DFT results

AgZn2MnS4 in I-42m was studied in r2SCAN, where its d(log moment)/d(log volume) equals 0.49 and its modulus of hydrostatic compression equals 69.8 GPa.
SrLa5Zn4 in P4/mmm was studied in r2SCAN, where its d(log moment)/d(log volume) equals 0.61 and its modulus of hydrostatic compression equals 33.1 GPa.